DFT results

Formula & Symmetry & Case & Theory & Remark & Magnetic moment per atom [μ_B/atom] \\
\hline
U₂Am₃O₁₀ & No. 12 & - & r²SCAN+U & - & 1.3 \\
Zr₃Os₂Cd₂ & No. 139 & - & PBEsol & - & 0.0 \\
Fe2Se3 & R-3 & spins alternating (10-10) planes & PBEsol & - & 0.0 \\
A15 V₃Ga & No. 223 & - & r²SCAN+rVV10 & in its own antiferromagnetic order & 0.0 \\
CuGaMo₂O₈ & No. 15 & - & r²SCAN & - & 0.0 \\
τ-Zr₂Co₂₁B₆ & - & - & r²SCAN & - & 0.9 \\
Prussian blue analogue CsMnCr(CN)₆ & - & - & r²SCAN & - & 0.1 \\
CeZnCd & No. 189 & - & HSE12s & doubtful & 0.4 \\
Sr₄ZnGa₂ & No. 139 & - & r²SCAN & - & 0.0 \\
YSn & Cmcm & - & r²SCAN & - & 0.0 \\
Ta₁₁Ru₆Hg₂ & No. 129 & - & PBEsol & - & 0.0 \\
Sc₄Mo₁₂N₂₁ & No. 8 & - & PBEsol & - & 0.0 \\
V₃MoSe₂Te₆ & No. 156 & keeping the W₃MoSe₂Te₆ lattice & HSE06 & - & 0.3 \\
BaCu₃O₄ & No. 65 & - & PBEsol+SOC & - & 0.1 \\
La₂CuSi & No. 38 & - & r²SCAN & - & 0.2 \\
ScMn4Al8 & I4/mmm & - & r²SCAN & - & 0.0 \\
Cs₂MnO₄ & No. 62 & - & r²SCAN+U & - & 0.1 \\
AgCd₂(BO₃)₂ & No. 2 & - & r²SCAN & - & 0.0 \\
TcNiSi₂ & No. 11 & - & r²SCAN & - & 0.0 \\
KF & No. 216 & - & r²SCAN & - & 0.0 \\
YFeF₆ & No. 12 & - & r²SCAN+U+rVV10 & - & 0.0 \\
Cs₂AgPu₃O₁₂ & No. 166 & - & r²SCAN & - & 0.1 \\
Fe₃ZnAl₄ & No. 123 & - & r²SCAN & - & 0.4 \\
Ti₂TaWC₄ & No. 166 & - & r²SCAN & - & 0.0 \\
Ba₂CeMnO₅ & No. 14 & - & r²SCAN+U & - & 0.0 \\
InC₂ & No. 12 & - & r²SCAN+rVV10 & - & 0.0 \\
Co₅Pd & No. 164 & - & HSE06 & - & 1.7 \\
Co2PtMn & Pmmm & - & r²SCAN & not the ground state; doubtful: it relaxed to a cell whose proportions differ from the given one's by over 8% & 2.0 \\
ScNiCu₂ & No. 139 & - & r²SCAN & - & 0.0 \\
Y₂MnIr₄Ga₃ & No. 115 & - & r²SCAN & - & 0.0 \\
Tl₂Ag₂PaSe₄ & No. 12 & - & r²SCAN+rVV10 & - & 0.0 \\
CuPt₁₄TcO₁₆ & No. 2 & - & r²SCAN & the magnetic order is undecided & 0.1 \\